[DFT-PBEsol] trigonal In₂Al₂PBi₃ [P3m1]: lowest zone-centre optic mode frequency (negative when imaginary) = 19.12 cm^-1
[DFT-r2SCAN] H_i at the TiN(111)/4H-SiC(0001) interface, 3.05×10¹⁴ cm⁻² (remark: an idealized interface; this method failed its lab check on Si and Ge): Δφ_Bn, doped minus clean interface = -0.36 eV
[DFT-r2SCAN] Li3SbO3 [I-43m]: ratio of bulk to shear moduli (K/G) = 1.16, speed of longitudinal sound waves = 5.61 km s⁻¹, sound velocity v_T (shear mode) = 3.55 km s⁻¹, average elastic wave velocity v_m = 3.91 km s⁻¹, Debye temperature T_D = 519 K, κ_L,min = 1.4 W m-1 K-1
[DFT-r2SCAN] Mn5FeCo2Ni4 [P4/mmm]: mean atomic volume = 12.1 Å3/atom
[DFT-r2SCAN] Fe7Al2 [P-3m1], (10-10) surface, ending in Fe2Al over Fe2Al: electron work function = 4.10 eV
[r2SCAN+rVV10] Sb [Pmma]: bare Drude plasma energy = 6.63 eV, minimum unscreened ħω_p over polarizations = 3.66 eV, lowest plasmon energy ħω_pl = 5.37 eV, plasmonic figure of merit −ε′/ε″ at 633 nm = 1.3, total solar absorptance of an opaque surface = 17 %, luminous transmittance T_lum for a 10 nm thin film = 13 %
[DFT-r2SCAN] Ga2BiSbO8 [Cmmm], (010) surface, 10.0 Å film: surface electron affinity (EA) = 6.94 eV
[r2SCAN+rVV10] orthorhombic Rb₂CoS₂ [Ibam]: net magnetization = 0.00 μB/atom
[DFT-r2SCAN] orthorhombic ZrPdGe [Pnma]: per cent change in a-axis length for a unit-cell volume change of 1 per cent = 0.39, percent change in lattice parameter b per 1% change in volume = 0.32, Δc/c (%) per 1% ΔV/V = 0.29
[DFT-r2SCAN] ordered Hf₀.₅Zr₀.₅O₂ [Pc], interstitial H atom complexed with a F-for-O substitution, long-range-ordered alloy: metastable transition level ε(+2/+1) measured from the VBM = 4.23 eV, metastable transition level ε(+1/0) measured from the VBM = 1.76 eV, metastable transition level ε(0/−1) measured from the VBM = 4.33 eV, metastable transition level ε(−1/−2) measured from the VBM = 4.18 eV
[r2SCAN+rVV10 with HSE06 band edges] δ-NbN(100)/rhombohedral AlF₃(011̄2) interface (remark: this method failed a lab check: a barrier's change between two metals on one substrate): Schottky barrier Φ_n = 2.54 eV, Schottky barrier Φ_p = 8.20 eV
[revPBE] monoclinic Ag₂In₂GeSe₆ [Cc]: formation energy per atom = -0.35 eV/atom